Calculated properties

Formula  Space group  Functional  Result
ScPd15Zn4  P4/mmm, No. 123  r²SCAN  minimum palladium–zinc bond distance d_min 2.72 angstrom; shortest Pd–Pd bond length 2.73 angstrom; minimum scandium–palladium bond distance d_min 2.76 angstrom
Cr4Ru  I4/m  r²SCAN  shortest Cr–Cr bond length 2.52 angstrom; minimum chromium–ruthenium bond distance d_min 2.60 angstrom
K3Nd2SmSe6  C2/m, No. 12  r2SCAN+rVV10  minimum samarium–selenium bond distance d_min 2.94 angstrom; minimum neodymium–selenium bond distance d_min 2.97 angstrom; minimum potassium–selenium bond distance d_min 3.28 angstrom
BaAu2Zn5  Immm, No. 71  r²SCAN  minimum gold–zinc bond distance d_min 2.52 angstrom; shortest Zn–Zn bond length 2.60 angstrom; minimum barium–gold bond distance d_min 3.39 angstrom
Ag2Zn  I4/mmm, No. 139  r²SCAN  minimum silver–zinc bond distance d_min 2.74 angstrom
NdHO  P4/nmm  r²SCAN  minimum neodymium–oxygen bond distance d_min 2.34 angstrom; minimum neodymium–hydrogen bond distance d_min 2.43 angstrom
MgCoSn4  P4/mmm, No. 123  r²SCAN  minimum cobalt–tin bond distance d_min 2.68 angstrom; minimum magnesium–tin bond distance d_min 3.08 angstrom
MgPd2P  Pnma, No. 62  r²SCAN  minimum palladium–phosphorus bond distance d_min 2.39 angstrom; minimum magnesium–phosphorus bond distance d_min 2.69 angstrom
MgAgGa  Pmma  r²SCAN  minimum silver–gallium bond distance d_min 2.58 angstrom; minimum magnesium–silver bond distance d_min 2.97 angstrom
La2Mg2Zn15  R-3m, No. 166  r²SCAN  shortest Zn–Zn bond length 2.60 angstrom; shortest Mg–Mg bond length 2.75 angstrom; minimum lanthanum–magnesium bond distance d_min 3.19 angstrom
Ba3SbBO3  P6_3/mmc, No. 194  r2SCAN+rVV10  minimum boron–oxygen bond distance d_min 1.39 angstrom; minimum barium–oxygen bond distance d_min 2.74 angstrom; minimum barium–antimony bond distance d_min 3.59 angstrom
Na2Sr3PaSe6  C2/m  r2SCAN+rVV10  minimum protactinium–selenium bond distance d_min 2.88 angstrom; minimum sodium–selenium bond distance d_min 3.04 angstrom; minimum strontium–selenium bond distance d_min 3.05 angstrom